Simulation summary

Calculations on rhombohedral Mg1 O6 Pd1 Sr3 (R-3c, no. 167) with r2SCAN yield an electrons per atom (filled shells, Pd 4d) of 7.9, a band centre from the valence band top (filled shells, Pd 4d) of -3.58 eV, an electrons per atom (filled shells, O 2p) of 5.2 and a band centre from the valence band top (filled shells, O 2p) of -1.88 eV.
With r2SCAN+rVV10, we obtain for Sc5Sb4Te (I4/m) an electrons per atom (filled shells, Sc 3d) of 1.8, a band centre from the Fermi level (filled shells, Sc 3d) of -2.67 eV, an electrons per atom (filled shells, Sb 5s) of 1.6, a band centre from the Fermi level (filled shells, Sb 5s) of -9.78 eV, an electrons per atom (filled shells, Sb 5p) of 4.0 and a band centre from the Fermi level (filled shells, Sb 5p) of -2.90 eV.
Calculations on rhombohedral Sn4 V6 Y1 (R-3m, no. 166) with r2SCAN yield an electrons per atom (filled shells, Sn 5p) of 3.1 and a band centre from the Fermi level (filled shells, Sn 5p) of -3.03 eV.
Calculations on triclinic C6 Ge1 Mn22 (P-1, no. 2) with r2SCAN yield an electrons per atom (filled shells, C 2p) of 3.5 and a band centre from the Fermi level (filled shells, C 2p) of -5.19 eV.